1. Y6Ge2AsS3 in C2/m: r²SCAN density of states at the Fermi level 0.17 per eV per atom
2. Fe2TiB4 in Immm: r²SCAN density of states at the Fermi level 0.33 per eV per atom
3. Pt3Pd5 in R-3m: r²SCAN density of states at the Fermi level 1.69 per eV per atom
4. Zn4Au3PdCa2 in P-4m2: r²SCAN density of states at the Fermi level 0.39 per eV per atom
5. Y3Pd4P4 in Immm: r²SCAN density of states at the Fermi level 0.39 per eV per atom
6. HfZrBiP in P63mc: r²SCAN density of states at the Fermi level 0.24 per eV per atom
7. RhNi6Cr in P-6m2: r²SCAN density of states at the Fermi level 1.05 per eV per atom
8. Bi5Y6Sb in C2/m: r²SCAN+rVV10 density of states at the Fermi level 0.12 per eV per atom
9. Au2Cu5Pt2 in C2/m: r²SCAN density of states at the Fermi level 0.29 per eV per atom
10. Ag2CuMg8 in C2/m: r²SCAN density of states at the Fermi level 0.30 per eV per atom
11. Pd3Rh2Y in Cmmm: r²SCAN density of states at the Fermi level 0.81 per eV per atom
12. GaAuZr in P-6m2: r²SCAN density of states at the Fermi level 0.30 per eV per atom
13. Rh2Y5Te in I4/mcm: r²SCAN density of states at the Fermi level 0.90 per eV per atom
14. Ta2WMo8 in C2/m: r²SCAN density of states at the Fermi level 0.46 per eV per atom
15. OsTm2B6 in Pbam: r²SCAN density of states at the Fermi level 0.067 per eV per atom
16. Nb4GeB2As in P-6m2: r²SCAN density of states at the Fermi level 0.38 per eV per atom
17. Ga2Sr8Ge in C2/m: r²SCAN density of states at the Fermi level 0.39 per eV per atom
18. MoHg2F5 in C2/m: r²SCAN+U density of states at the Fermi level 0.18 per eV per atom
19. PtRh8Cr2 in C2/m: r²SCAN density of states at the Fermi level 1.04 per eV per atom
20. GaAg2 in Cmc21: r²SCAN density of states at the Fermi level 0.24 per eV per atom
21. Ga2ZnTi9 in P4/mmm: r²SCAN density of states at the Fermi level 0.88 per eV per atom
22. Bi2SnIn3Ca3 in P-62m: r²SCAN+rVV10 density of states at the Fermi level 0.44 per eV per atom
23. ZnPd5S in P4/mmm: r²SCAN density of states at the Fermi level 0.31 per eV per atom
24. Ga8Ni3Y3 in C2/m: r²SCAN density of states at the Fermi level 0.36 per eV per atom